UMgSr2S5 [Cmc21, #36]; DFT (r2SCAN); net magnetic moment μ 0.2 μ_B/atom